Simulation summary

Bi2CuF12 (P-1) was studied in r2SCAN+rVV10, where its formation energy equals -1.98 eV atom⁻¹.
Within DFT (r2SCAN), orthorhombic intermetallic TaZnGa (Amm2) is found to have a formation energy of -0.23 eV atom⁻¹.
Within HSE06+D3, cubic BSb (F4̄3m) is found to have a formation energy of 0.28 eV atom⁻¹.
rhombohedral scandium molybdenum nitride (ScMoN₂) (R3̄) was studied in DFT (r2SCAN), where its formation energy equals -1.31 eV atom⁻¹.
Within DFT (r2SCAN), Ca2HfNbAs4 (P2/m) is found to have a formation energy of -1.14 eV atom⁻¹.
C6H4Br2 (P21/c) was studied in r2SCAN+rVV10, where its formation energy equals 0.03 eV atom⁻¹.
Within r2SCAN+U, orthorhombic thallium copper gold oxide (Tl₂CuAuO₂) (F222) is found to have a formation energy of -0.54 eV atom⁻¹.
monoclinic intermetallic Sr₂Ni₃Zn₂ (C2/m) was studied in DFT (r2SCAN), where its formation energy equals -0.12 eV atom⁻¹.
Within DFT (PBEsol), monoclinic lanthanum yttrium gallium nitride (LaY₂Ga₃N₆) (C2) is found to have a formation energy of -1.06 eV atom⁻¹.
rhombohedral intermetallic CaY₂Sc (R3m) was studied in DFT (r2SCAN), where its formation energy equals 0.11 eV atom⁻¹.
trigonal silver gold fluoride (AgAuF₆) (P312) was studied in DFT (r2SCAN), where its formation energy equals -1.20 eV atom⁻¹.
Within PET-MAD-S 1.6 (machine-learned potential), orthorhombic Ag₂ScAsSe₄ (Imma) is found to have a formation energy of -0.66 eV atom⁻¹.
Within revTPSS, hexagonal Hf₄Si₂AsS (P6̄m2) is found to have a formation energy of -0.96 eV atom⁻¹.
KRb2TiCl6 (R-3) was studied in hybrid DFT (HSE06), where its formation energy equals -2.05 eV atom⁻¹.
Within hybrid DFT (HSE06), tetragonal lanthanum silver silicide (LaAg₃Si) (I4mm) is found to have a formation energy of -0.28 eV atom⁻¹.
monoclinic AuGeSiP₃ (Cc) was studied in r2SCAN+rVV10, where its formation energy equals -0.10 eV atom⁻¹.